DFT results

Crystal & Space group & System & Method & no. of unpaired e⁻ (charge -4) \\
\hline
BaSiN$_{2}$ & Cmce & $\mathrm{Va_{Si}}$ center & r2SCAN with HSE06 band edges & 0.00 \\